Ba4BiTe2Br (I4/mmm, #139) / r²SCAN+rVV10 / mean Bader effective charge Q_B of Ba 1.38 e / mean Bader effective charge Q_B of Bi -1.79 e / mean Bader effective charge Q_B of Te -1.43 e / mean Bader effective charge Q_B of Br -0.86 e
LaPO4 (Cmcm) / DFT (r2SCAN) / elastic constant C44 42.2 GPa / elastic constant C55 11.8 GPa / elastic constant C66 23.5 GPa
Hf2Rh5P (Pbam, #55) / DFT (r2SCAN) / reflectance (λ = 450 nm) 52 % / reflectance (λ = 550 nm) 52 % / reflectance (λ = 633 nm) 53 % / reflectance (λ = 650 nm) 53 %
Ba4BiAsBr2 (P2/m, #10) / r²SCAN+rVV10 / per-atom electron population of the occupied As(4s) states 1.8 / occupied As 4s band center relative to the valence band maximum -8.72 eV / per-atom electron population of the occupied As(4p) states 5.0 / occupied As 4p band center relative to the valence band maximum -0.78 eV / per-atom electron population of the occupied Br(4p) states 5.8 / occupied Br 4p band center relative to the valence band maximum -4.57 eV
CrVO3 (P1, #1) / r²SCAN+U / hole effective mass at 10° from the a* axis 7.2 mₑ / hole effective mass at 10° from [01−1] 23 mₑ
K2CoCr4O14·2H2O (P-1) / r²SCAN+U / Curie temperature T_C 0.12 K / magnetic transition temperature (MFA) 0.17 K / paramagnetic Curie temperature θ_p 0.17 K / energy width of the spin-wave spectrum 0.058 meV / spin-wave stiffness constant D 0.22 meV Å² / exchange stiffness parameter 0.00 pJ/m
Y6O (Pnma) / DFT (r2SCAN) / modulus of rigidity 29.0 GPa / Young's modulus 73.3 GPa / Poisson's ratio 0.27 / crystal density 4.67 g/cm^3 / inverse volume compressibility 52.3 GPa / A^U 0.24
Fe6OF11 (Cm, #8) / r²SCAN+U / nearest-neighbour bond length d(Fe–O) 1.81 Å / nearest-neighbour bond length d(Fe–F) 1.98 Å
Zn3GaAlSe6 (R3, #146), vacancy on the Zn sublattice / r²SCAN with HSE06 band edges / 0–0 transition energy for hole capture starting from charge state -2 1.47 eV / Franck–Condon relaxation energy on hole trapping by the -2 charge state 0.26 eV / avg. phonon energy (h⁺ capture at q = -2) 27 meV / Huang–Rhys factor S (lower bound, hole capture, q = -2) 9.8 / classical NMP hole-capture barrier (initial charge state -2) 1.37 eV / PL peak position for radiative hole capture by the -2 charge state 1.20 eV
Sc2TaRu3 (P4/mmm) / DFT (r2SCAN) / cell volume per atom 16.1 Å^3/atom
TiCo2Cu (P4/mmm) / DFT (r2SCAN) / cell volume per atom 11.6 Å^3/atom
Eu3Rh4Al12 (P63/mmc) / DFT (r2SCAN) / formation enthalpy -0.79 eV atom⁻¹
sodium(110) in contact with thorium dioxide (111) / r²SCAN+rVV10 with HSE06 band edges / Schottky barrier to the conduction band 1.23 eV
Ta2Mo9 (P-1), (001) surface, 13.6 Å film / DFT (PBEsol) / electronic density of states near the Fermi level (within about 0.2 eV) 0.749 states/eV per atom
CrAsO4 (Imma, #74) / r²SCAN+U / total magnetic moment per atom 0.17 μB/atom
ZrZn (Pm-3m, #221) / r²SCAN, intrinsic part, bands filled at 300 K / unconventional spin Hall conductivity (r²SCAN, spin polarisation along the spin flow) 0 ħ/e S/cm / spin Hall conductivity (r2SCAN) -391 ħ/e S/cm
In3GeO6 (R-3, #148) / DFT (PBEsol) / intrinsic resistivity at 300 K 19.2 μΩ cm
(110)-oriented CaYPt2 surface (Fm-3m, #225), slab thickness = 4.9 Å / DFT (r2SCAN) (remark: doubtful) / electronic density of states near the Fermi level (within about 0.2 eV) 0.667 states/eV per atom
UAuGa (P63/mmc, #194) / DFT (r2SCAN) / cell volume per atom 19.8 Å^3/atom
Na6Fe3(PO4)4 (I-43d, #220) / r²SCAN+U, with HSE06's ε∞ / total (electronic + ionic) dielectric constant 9.2
HfCrAs2 (P-3m1, #164) / DFT (r2SCAN) / V_zz at the Hf nucleus -17.2 ×10²¹ V/m² / hafnium electric field gradient (EFG) asymmetry parameter 0.00 / magnitude of the Hf quadrupole coupling constant 1404 MHz / Hf NQR frequency ν_NQR (highest line) 301 MHz / V_zz at the Cr nucleus -1.54 ×10²¹ V/m² / chromium electric field gradient (EFG) asymmetry parameter 0.00
Ba6AuP2 (C2/m, #12) / r²SCAN+rVV10 / formation enthalpy -0.83 eV atom⁻¹
α-BaZr(PO4)2 (C2/m), electrons / HSE06 with spin–orbit coupling / maximum S²σ/τ at 300 K 16 ×10¹⁰ W/(m K² s) / maximum S²σ/τ at 600 K 23 ×10¹⁰ W/(m K² s) / maximum S²σ/τ at 900 K 26 ×10¹⁰ W/(m K² s)
zinc-blende GaAs (F-43m), C on As's site / r²SCAN with HSE06 band edges / (-/0) thermodynamic transition level above the valence band edge 0.03 eV / (-/0) thermodynamic transition level below the conduction band edge 1.32 eV; vs experiment: GaAs (F-43m): defect level above the valence band = 0.026 eV (for C, shallow acceptor); GaAs (zincblende, F-43m): defect level above the valence band = 0.026 eV (for C, acceptor)
amorphous Ti50Zr36Si14 oxide / r²SCAN+rVV10 (remark: a learned potential made the glass; this method failed its lab check; its conductivities tend to be low) / Allen-Feldman thermal conductivity at 600 K 1.24 W/(m K)
TiNb3C2As2 (P3m1, #156) / DFT (r2SCAN) / bare Drude plasma energy 4.04 eV / lowest bare plasma energy over all polarisations 3.84 eV / lowest bulk plasmon energy 20.79 eV / solar absorptance at zero transmittance 45 % / fraction of daylight transmitted by a 10-nm-thick film 24 % / energy width ΔE of the hyperbolic window 0.00 eV
BaZr(AsO4)2 (C2/m, #12), start: r²SCAN / G₀W₀@r²SCAN / minimum over k of E_c(k) − E_v(k) in r2SCAN-based G0W0 6.94 eV / minimum direct gap minus fundamental gap from G0W0 on top of r2SCAN 0.05 eV
Ni14IrGa (Amm2, #38) / DFT (r2SCAN) / DOS(E_F) (with SOC) 1.13 per eV per atom
Cd4BeSe5 (I-4, #82), vacancy on the Se sublattice, 2c site at fractional coordinates (0, 0.5, 0.25), growth optimized for forming this defect / r²SCAN+rVV10 with HSE06 band edges / formation energy in the +2 charge state with the Fermi level at the valence band maximum -0.39 eV / formation energy in the +1 charge state with the Fermi level at the valence band maximum 0.97 eV / formation energy in the 0 charge state with the Fermi level at the valence band maximum 1.42 eV / formation energy in the -1 charge state with the Fermi level at the valence band maximum 3.51 eV / formation energy in the -2 charge state with the Fermi level at the valence band maximum 5.80 eV
(10-11)-oriented Li2MoO4 surface (R-3, #148), outermost layer O (out of LiO), subsurface Li, Li, O, Mo, O, O and O, from the bulk band edges / DFT (r2SCAN) / surface ionization potential 7.98 eV
Ca2IrGa (R3m, #160) / r²SCAN+rVV10 / bulk modulus K 34 GPa
P-3m1 MgO2H2(0001) on R-3m Ca2Pt3O8(0001) / r²SCAN+rVV10 / work of separation (WoS) 1.16 J m-2 / shortest film–substrate distance 1.80 Å / interface dipole -0.613 eV